Simulation summary

According to r2SCAN, BiCdS2Cl (Pnma) has a C_v(50 K) of 47.5 J/(mol K), a C_v(100 K) of 84.0 J/(mol K), a C_v(200 K) of 110.5 J/(mol K), a C_v(298 K) of 118.0 J/(mol K), a C_v(600 K) of 123.0 J/(mol K) and a C_v(1000 K) of 124.0 J/(mol K).
According to first-order quasi-harmonic phonons in HSE06 (with r2SCAN's k-mesh correction), cubic ordered Ga₀.₂₅Al₀.₇₅As (P4̄3m) has a Reuss bound on the bulk modulus at 300 K calculated with the HSE06 hybrid functional of 73.3 GPa, a mean linear thermal expansivity α_V/3 at 300 K from HSE06 of 4.6 10⁻⁶/K, a thermodynamic Grüneisen parameter at 300 K calculated with the HSE06 hybrid functional of 0.64, a HSE06 isobaric heat capacity at 300 K of 44.6 J/(mol K), a HSE06-calculated thermal pressure slope α_V·K_T at 300 K of 1.02 MPa/K and a V(300 K) from first-order QHA with HSE06 of 23.04 A^3/atom.